compound  space group  functional  result
Ti2CoAl  F-43m  PBEsol  cell volume (16 atoms) 222.7 Å³
CsKCd2F6  R32, rhombohedral  r2SCAN+rVV10  unit cell volume (hexagonal axes) 508.8 Å³; number of formula units Z 3; volume per atom 16.96 Å³
W  -  PBEsol  unit cell volume 31.38 Å³; number of atoms in the cell 2; volume per atom 15.69 Å³
Cs3Bi  Fm-3m  r²SCAN  conventional cell volume (16 atoms) 823.8 Å³
Pb2SSe  C2/m, monoclinic  PET-OMAD-S (machine-learned potential)  conventional cell volume 432.8 Å³; number of formula units Z 4
Ga3PAs2  Imm2  PBE  cell volume V 278.3 Å³; number of atoms in the cell 12; volume per atom 23.19 Å³
Al3InP4  P-43m, cubic  PBEsol  unit cell volume 172.5 Å³; number of formula units Z 1
Pd7PbAs2  I4/mmm, tetragonal  r2SCAN-L  unit cell volume 344.3 Å³; number of formula units Z 2